With r2SCAN+SOC, we obtain for the BaAu2Sn(10-10) surface (R-3m, rhombohedral) (8.2 Å thick film) a calculated electronic band gap of 0.00 eV. Calculations on BiCo3O8 (C2/m) with HSE06 hybrid DFT yield a calculated electronic band gap of 2.38 eV. Calculations on ordered Ba0.5Sr0.5TiO3 (P4/mmm, tetragonal) with HSE06 hybrid DFT yield a calculated electronic band gap of 3.24 eV. Experiment gives Ba0.5Sr0.5TiO3 (alloy, Pm-3m) an optical gap of 3.05 eV (film, spin-coated at 5500 rpm on Si(100), annealed 850 C, reflectance Tauc plot). With r2SCAN+U, we obtain for DyNiPtO4 (C2/c, monoclinic) (remark: 4f levels left out) a calculated electronic band gap of 0.00 eV. Calculations on Cu3Pt2Ni (P3m1, trigonal) with HSE06 hybrid DFT yield a calculated electronic band gap of 0.00 eV. Calculations on ordered Sn0.5Ge0.25Si0.25 (I-42d, tetragonal) with r2SCANh yield a calculated electronic band gap of 0.71 eV. Calculations on MnC6O6N2H6S2F6 (P-1) with HSE06 hybrid DFT yield a calculated electronic band gap of 5.76 eV. With HSE06 hybrid DFT, we obtain for La2Pd3PtP4 (P-4m2, tetragonal) a calculated electronic band gap of 0.00 eV. With DFT-LDA, we obtain for HfPdRuCu (P4/mmm, tetragonal) (SL with (m, n) = (2, 2)) a calculated electronic band gap of 0.00 eV. With HSE06 hybrid DFT, we obtain for GdHS (P-6m2, hexagonal) a calculated electronic band gap of 2.50 eV. Calculations on C12H12Cl4N2Pt (P-1) with HSE06+D3(BJ) yield a calculated electronic band gap of 1.98 eV. With r2SCAN meta-GGA, we obtain for Ca3Ni2Rh2As4 (P-3m1) a calculated electronic band gap of 0.00 eV.